Q: What does Vashishta (force field) give for zinc-blende InP in F-43m (+5.4% shear strain between [001] and [110])?
A: The lowest q = 0 optical phonon frequency ν_opt (minus sign if imaginary) is 312.5 cm⁻¹.

Q: What does r²SCAN give for Hf3Co8Zn in R3m, no. 160?
A: The crystallographic density Dx is 11.23 g cm⁻³, the E_compound − E_competing phases is 9 meV per atom, the E_coh is 5.10 eV atom⁻¹ and the DOS(EF) is 0.97 per eV per atom.

Q: What does r²SCAN give for YPt2Al2 in P4/nmm, no. 129?
A: The crystallographic density Dx is 9.72 g cm⁻³, the E_compound − E_competing phases is 8 meV per atom and the DOS(EF) is 0.61 per eV per atom.

Q: What does r²SCAN give for YPdSi in Pmmn, no. 59?
A: The ρ × λ (worst axis) is 42.4 ×10⁻¹⁶ Ω m².

Task: estimate the r²SCAN result for Ti3MoIr2 in P4/mmm, no. 123.
Answer: width of the hyperbolic region 0.00 eV and mean interband ε″ (800–2500 nm) 47

Task: estimate the r²SCAN result for Er2Mg in I4/mmm, no. 139.
Answer: average QTAIM charge of Er 0.34 e and average QTAIM charge of Mg -0.54 e

Task: estimate the r²SCAN result for HfTa3Fe8 in R3m, no. 160.
Answer: DOS at EF with SOC 0.84 per eV per atom and cohesive energy including spin-orbit coupling 5.57 eV atom⁻¹

Task: estimate the r2SCAN with HSE06 band edges result for La substituting for Ca in Ca5Ga6O14 in Cmc21, no. 36 (Wyck. 4a, frac. coords. 0 0.03 0).
Answer: (1+/1-) level relative to the valence band maximum 4.64 eV and (1+/1-) level's depth below the conduction band minimum 0.27 eV

Task: estimate the r²SCAN result for Sr3Ga2TaO9 in P-3m1, no. 164.
Answer: logarithmic volume derivative of the magnetic moment 0.15 and bulk modulus B 172 GPa

Task: estimate the r²SCAN result for Ni2Rh4Zn in C2/m, no. 12.
Answer: ρ × λ (worst axis) 15.3 ×10⁻¹⁶ Ω m² and spin polarisation of the current -21 %

Q: What does r2SCAN with HSE06 band edges give for a vacancy on the In sublattice in Zn3InGaO6 in R3m, no. 160?
A: The number of unpaired electrons (q = +2) is 1, the number of unpaired electrons (q = +1) is 2, the number of unpaired electrons (q = -1) is 2, the number of unpaired electrons (q = -2) is 1 and the number of unpaired electrons (q = -3) is 0.00.

Q: What does PET-OMAD-S (machine-learned potential) give for La6BiSe5 in C2/m, no. 12 (remark: without LO-TO splitting)?
A: The highest-frequency Γ mode without LO–TO splitting is 192 cm⁻¹.

Q: What does r²SCAN give for CaLaMg14 in P-6m2, no. 187?
A: The spectral reflectance R(λ) at 450 nm is 82 %, the spectral reflectance R(λ) at 550 nm is 83 %, the spectral reflectance R(λ) at 633 nm is 84 % and the spectral reflectance R(λ) at 650 nm is 84 %.

Q: What does vdW-DF give for TiAgCu4 in F-43m, no. 216?
A: The lowest q = 0 optical phonon frequency ν_opt (minus sign if imaginary) is 66.49 cm⁻¹.

When PbSiO3 (amorphous) is measured, the Young's modulus is 44.08 GPa.
Task: estimate the r2SCAN+rVV10 result for alamosite (PbSiO3).
Answer: shear modulus μ 34 GPa and modulus of elasticity in tension 83 GPa

Q: What does r2SCAN+U give for SrCrO(BO3) in Pnma, no. 62?
A: The bulk modulus B0 is 132 GPa.

Task: estimate the r²SCAN result for Ba3MgGeN4 in Pnna, no. 52.
Answer: EFG Vzz (Mg) -1.78 ×10²¹ V/m², ηQ(Mg) 0.09, magnitude of e²qQ/h at the Mg site 8.56 MHz, highest ν_NQR(Mg) 2.56 MHz, EFG Vzz (Ge) -3.49 ×10²¹ V/m² and ηQ(Ge) 0.29

Q: What does r²SCAN give for Sr2Zn2O2SeS in P3m1, no. 156?
A: The bulk modulus divided by modulus of rigidity is 2.07, the longitudinal wave velocity is 4.82 km/s, the transverse wave speed cT is 2.61 km/s, the average acoustic velocity is 2.92 km/s, the ΘD is 320 K and the minimum lattice contribution to the thermal conductivity is 0.76 W m⁻¹ K⁻¹.

Q: What does r2SCAN+rVV10 give for amorphous Hf68Si21La11 oxide (remark: a learned potential made the glass)?
A: The dens. is 7.519 g cm⁻³, the modulus of elasticity in tension is 115.979 GPa, the average coordination number of the cations is 5.921, the average bond distance is 2.093 Å and the ΔE_form is -3.565 eV atom⁻¹.

Q: What does r²SCAN give for Ta diffusing interstitially in 3C-SiC (+4 charge state, unpaired electrons: 1) (remark: this method missed its lab check)?
A: The E_mig for diffusion in three dimensions is 2.41 eV.

Q: What does TPSS give for ordered Sn0.125Si0.875 in P-4m2, no. 115 (-1% (001) biaxial strain)?
A: The E_strain is 2.164 meV per atom and the average in-plane normal stress (+ tensile, − compressive) is -1.558 GPa.

Q: What does r²SCAN give for Pd6CuAg2 in Fmmm, no. 69?
A: The n(Pd 4d) per atom summed over filled states is 9.4, the DOS-weighted average of E − EF over occupied Pd 4d states is -2.23 eV, the n(Cu 3d) per atom summed over filled states is 9.8, the DOS-weighted average of E − EF over occupied Cu 3d states is -1.87 eV, the n(Ag 4d) per atom summed over filled states is 9.8 and the DOS-weighted average of E − EF over occupied Ag 4d states is -4.30 eV.

Task: estimate the r²SCAN result for RhCu2Al4 in Cmmm, no. 65.
Answer: cell parameter a 6.078 Å, unit-cell edge length b 8.093 Å, c lattice constant 4.051 Å, crystallographic density Dx 5.631 g cm⁻³, ⟨dNN⟩ 2.527 Å and shortest bond length from Cu to its first coordination sphere 2.525 Å

Q: What does HISS give for Ti2TaMo3 in Cmmm (+2% uniaxial strain along [100]) (remark: without LO-TO splitting)?
A: The highest-frequency Γ mode without LO–TO splitting is 281 cm⁻¹.

Task: estimate the r2SCAN+rVV10 result for La3MgN in Pm-3m, no. 221.
Answer: cell volume per atom 27.5 A^3/atom

Q: What does r2SCAN+rVV10 with HSE06 band edges give for Pd7Se2(001) [P21/c] deposited on LiCoO2(10-14) [R-3m] (remark: this method failed a lab check: a barrier's change between two metals on one substrate)?
A: The electron barrier height is 2.02 eV and the hole barrier height is 2.23 eV.

Task: estimate the GGA-PBEsol result for CuAl3N2S2 in P-4m2.
Answer: lowest q = 0 optical phonon frequency ν_opt (minus sign if imaginary) 84.83 cm⁻¹

Task: estimate the HSE result for Ca6TiO8 in Fm-3m, no. 225.
Answer: ε_inf 3.35, index of refraction (n) 1.83, birefringence δ 0.000, optical reflectivity at photon energies below Eg 0.086 and electronic polarizability αe 21.9 Å³ per formula unit

Task: estimate the HSE result for CeZrGe2O8 in I-4m2.
Answer: calculated direct band gap 3.79 eV, bandgap calculated with spin–orbit coupling (SOC) 3.62 eV and calculated SOC-corrected minimum direct gap 3.66 eV

Task: estimate the r²SCAN result for Ag2MnSiSe4 in Pc, no. 7.
Answer: largest atomic magnetic moment 4.28 μ_B, magnetisation μ0M 0.00 T and min(E_non-FM) − EFM -7 meV per magnetic atom

Task: estimate the r²SCAN result for Ba2PtZn3Ge4 in P-4m2, no. 115.
Answer: small-sphere absorption in water over the 400–700 nm range 17 μm²/μm³ and small-sphere absorption in water over the 700–1350 nm range 7.1 μm²/μm³

Q: What does r2SCAN+rVV10 give for Y(NO3)3 in P21/c, no. 14?
A: The shear modulus μ is 15 GPa and the modulus of elasticity in tension is 39 GPa.